Calculated properties

At the HSE06 hybrid DFT level, trigonal GaBP2 [P3m1] (+1.5% equibiaxial strain in (0001)) shows a lowest optical phonon at the zone centre (negative if imaginary) of 74.15 cm⁻¹.

At the PET-OMat-S (machine-learned potential) level, cubic MnNi3S4 [P-43m] (-0.75% equibiaxial strain in (110)) shows a lowest optical phonon at the zone centre (negative if imaginary) of 109.7 cm⁻¹.